First-principles data

| formula | space group | theory | unit cell volume (Z = 4) [Å³] | volume per atom [Å³] |
|---|---|---|---|---|
| HfTaAl | Ima2 | LDA | 213.0 | 17.75 |